## NiRh2Al3 [P-3m1]
DFT-PBEsol results
softest optical mode frequency at q = 0 (negative if unstable): 153.6 1/cm

## BaRh₂GeAs [I4mm, No. 107]
rev-vdW-DF2 results
softest optical mode frequency at q = 0 (negative if unstable): 81.35 1/cm

## LaScCN₂O₂ [P3m1, No. 156]
DFT-PBEsol results
softest optical mode frequency at q = 0 (negative if unstable): 124.1 1/cm
mean high-frequency relative permittivity: 4.671
long-wavelength index of refraction (isotropic average): 2.161
optical birefringence (extraordinary minus ordinary): 0.370

## PtTi7 [Fm-3m]
GFN1-xTB (tight binding) results
softest optical mode frequency at q = 0 (negative if unstable): 88.01 1/cm

## VBiO₅ [C2/c, No. 15]
DFT-r2SCAN results
softest optical mode frequency at q = 0 (negative if unstable): 33.94 1/cm
mean high-frequency relative permittivity: 4.607
long-wavelength index of refraction (isotropic average): 2.146

## WRhPt [Imm2, No. 44]
PET-OMAD-S (machine-learned potential) results
softest optical mode frequency at q = 0 (negative if unstable): 109.7 1/cm

## 3R-NbSe2 [R3m], -0.5% biaxial strain in the (0001) plane
r²SCAN+D3(BJ) results
softest optical mode frequency at q = 0 (negative if unstable): 135.4 1/cm

## Pt₂Zn [Fd-3m, No. 227]
PET-OMAD-S (machine-learned potential) results
softest optical mode frequency at q = 0 (negative if unstable): -91.12 1/cm

## InAl₃N₃P [Pm, No. 6]
SevenNet-0 (machine-learned potential) results
softest optical mode frequency at q = 0 (negative if unstable): 92.13 1/cm

## Mg₂ZnO₃ [Cc, No. 9], +2.4% biaxial strain in the (001) plane
DFT-PBEsol results
softest optical mode frequency at q = 0 (negative if unstable): 119.8 1/cm
mean high-frequency relative permittivity: 3.588
long-wavelength index of refraction (isotropic average): 1.894

## WMo₃S₈ [P-6m2, No. 187], +1.12% shear strain between [1-100] and [0001]
PET-OMAD-S+D3(BJ) (machine-learned potential) results
softest optical mode frequency at q = 0 (negative if unstable): 23.61 1/cm

## MgZn3Se3Te [P3m1], -0.5% biaxial strain in the (11-20) plane
DFT-HSE06 results
softest optical mode frequency at q = 0 (negative if unstable): 39.96 1/cm

## 15R-SiC, +1.6% biaxial strain in the (11-20) plane
DFT-PBEsol results
softest optical mode frequency at q = 0 (negative if unstable): 159.5 1/cm

## Co₂N [Pnnm, No. 58], +5.4% shear strain between [010] and [100]
PET-OMat-S (machine-learned potential) results
softest optical mode frequency at q = 0 (negative if unstable): 114.7 1/cm

## ScPtAs [F-43m, No. 216]
MACE-MPA-0 (machine-learned potential) results
softest optical mode frequency at q = 0 (negative if unstable): 151.3 1/cm

## CdI2-type SiS₂ [P-3m1, No. 164], -1% uniaxial strain along [11-20]
BEEF-vdW results
softest optical mode frequency at q = 0 (negative if unstable): 225.0 1/cm

## V2CN [P3m1]
PET-MAD-S 1.6 (machine-learned potential) results
softest optical mode frequency at q = 0 (negative if unstable): 73.11 1/cm

## V₂O₅ [Fdd2, No. 43]
DFT-PBEsol results
softest optical mode frequency at q = 0 (negative if unstable): 24.83 1/cm
mean high-frequency relative permittivity: 3.205
long-wavelength index of refraction (isotropic average): 1.790
observed: V2O5 (Pmmn): electronic permittivity = 4, refractive index = 2.42

## VW [Fd-3m]
DFT-HSE06 results
softest optical mode frequency at q = 0 (negative if unstable): 195.9 1/cm

## Sc₂AgP₂O [C2/m, No. 12]
DFT-PBEsol results
softest optical mode frequency at q = 0 (negative if unstable): 92.71 1/cm

## Cs₂RbAsF₆ [Fm-3m, No. 225]
WC results
softest optical mode frequency at q = 0 (negative if unstable): -65.09 1/cm

## TiO [P-62m], +4.5% biaxial strain in the (0001) plane
DFT-r2SCAN results
softest optical mode frequency at q = 0 (negative if unstable): 244.2 1/cm

## ScIn₂AlN₄ [R-3m, No. 166], at 8 GPa
PET-OMAD-S (machine-learned potential) results
softest optical mode frequency at q = 0 (negative if unstable): 105.3 1/cm
lattice thermal conductivity at 300 K, averaged over x, y and z: 10.88 W m⁻¹ K⁻¹
lattice thermal conductivity perpendicular to the c axis at 300 K: 11.83 W m⁻¹ K⁻¹
lattice thermal conductivity parallel to c (300 K): 9.003 W m⁻¹ K⁻¹
lattice thermal conductivity (κ_xx + κ_yy + κ_zz)/3 at 300 K with one isotope per element: 10.90 W m⁻¹ K⁻¹

## LaAuS₂ [Pmma, No. 51]
N12 results
softest optical mode frequency at q = 0 (negative if unstable): -36.32 1/cm